First-principles data

HSE06 run on Mn2FeNi9 (P-3m1) finished: unit-cell volume (12 atoms) = 137.0 Å³, volume per atom = 11.42 Å³
r2SCAN run on Ca2MnCuSi2 (P-4m2) finished: unit-cell volume = 120.1 Å³, number of atoms in the cell = 6
LDA run on TiTaSi (P4/nmm) finished: unit-cell volume = 95.47 Å³, number of formula units Z = 2, volume per atom = 15.91 Å³
r2SCAN run on CdZn3Ti2O8 (C2) finished: unit-cell volume = 322.8 Å³, number of atoms in the cell = 28
HSE06+D3(BJ) run on NaNbOCl4 (C2) finished: unit-cell volume (14 atoms) = 310.7 Å³
PET-OMAD-S (machine-learned potential) run on ordered Sc0.5Al0.5N (P3m1) finished: unit-cell volume (4 atoms) = 49.02 Å³
r2SCAN run on MgHfN2 (Pnma) finished: unit-cell volume = 207.8 Å³, number of formula units Z = 4, volume per atom = 12.99 Å³
MACE-MPA-0 (machine-learned potential) run on IrPt4 (I4/m) finished: unit-cell volume = 153.5 Å³, number of atoms in the cell = 10